Simulation summary

r²SCAN+U shifted to the HSE06 gap run on cubic Rb2CdNiF6 (Fm-3m, no. 225) finished: photon energy hν at the 10 per micron onset of direct absorption = 7.60 eV, direct optical absorption coefficient α at λ = 589 nm = 0.00 per μm, theoretical maximum power conversion efficiency of a 0.5 μm thick solar cell from direct absorption = 0.0 %
r²SCAN shifted to the HSE06 gap run on monoclinic Rb(O2)3 (C2/c, no. 15) finished: photon energy hν at the 10 per micron onset of direct absorption = 0.55 eV, theoretical maximum power conversion efficiency of a 0.5 μm thick solar cell from direct absorption = 13.7 %
r²SCAN shifted to the HSE06 gap run on cubic SnV2O7 (Pa-3, no. 205) finished: photon energy hν at the 10 per micron onset of direct absorption = 4.68 eV, direct optical absorption coefficient α at λ = 589 nm = 0.00 per μm, theoretical maximum power conversion efficiency of a 0.5 μm thick solar cell from direct absorption = 0.0 %
r²SCAN shifted to the HSE06 gap run on cubic SrHfO3 (Pm-3m) finished: photon energy hν at the 10 per micron onset of direct absorption = 6.34 eV, direct optical absorption coefficient α at λ = 589 nm = 0.00 per μm, theoretical maximum power conversion efficiency of a 0.5 μm thick solar cell from direct absorption = 0.0 %
r²SCAN shifted to the HSE06 gap run on cubic Fr2KCrH6 (Fm-3m, no. 225) finished: photon energy hν at the 10 per micron onset of direct absorption = 5.38 eV, direct optical absorption coefficient α at λ = 589 nm = 0.00 per μm, theoretical maximum power conversion efficiency of a 0.5 μm thick solar cell from direct absorption = 0.0 %
r²SCAN shifted to the HSE06 gap run on Ra2GdAmO6 (Fm-3m) finished: photon energy hν at the 10 per micron onset of direct absorption = 4.11 eV, direct optical absorption coefficient α at λ = 589 nm = 0.00 per μm, theoretical maximum power conversion efficiency of a 0.5 μm thick solar cell from direct absorption = 1.2 %
r²SCAN+rVV10 shifted to the HSE06 gap run on cubic Rb3SeF (Pm-3m, no. 221) finished: photon energy hν at the 10 per micron onset of direct absorption = 4.07 eV, direct optical absorption coefficient α at λ = 589 nm = 0.00 per μm, theoretical maximum power conversion efficiency of a 0.5 μm thick solar cell from direct absorption = 3.9 %
r²SCAN shifted to the HSE06 gap run on Li3PaTi4O12 (Im-3) finished: photon energy hν at the 10 per micron onset of direct absorption = 3.81 eV, direct optical absorption coefficient α at λ = 589 nm = 0.00 per μm, theoretical maximum power conversion efficiency of a 0.5 μm thick solar cell from direct absorption = 1.4 %
r²SCAN shifted to the HSE06 gap run on cubic PbF2 (Fm-3m, no. 225) finished: photon energy hν at the 10 per micron onset of direct absorption = 6.00 eV, direct optical absorption coefficient α at λ = 589 nm = 0.00 per μm, theoretical maximum power conversion efficiency of a 0.5 μm thick solar cell from direct absorption = 0.0 %
r²SCAN shifted to the HSE06 gap run on cubic Ba2NdNbO6 (Fm-3m, no. 225) finished: photon energy hν at the 10 per micron onset of direct absorption = 5.41 eV, direct optical absorption coefficient α at λ = 589 nm = 0.00 per μm, theoretical maximum power conversion efficiency of a 0.5 μm thick solar cell from direct absorption = 0.0 %
r²SCAN+rVV10 shifted to the HSE06 gap run on cubic Fr2LuAgBr6 (Fm-3m, no. 225) finished: photon energy hν at the 10 per micron onset of direct absorption = 5.21 eV, direct optical absorption coefficient α at λ = 589 nm = 0.00 per μm, theoretical maximum power conversion efficiency of a 0.5 μm thick solar cell from direct absorption = 0.0 %
r²SCAN shifted to the HSE06 gap run on cubic Cs2TlIrF6 (Fm-3m, no. 225) finished: photon energy hν at the 10 per micron onset of direct absorption = 6.26 eV, direct optical absorption coefficient α at λ = 589 nm = 0.00 per μm, theoretical maximum power conversion efficiency of a 0.5 μm thick solar cell from direct absorption = 0.0 %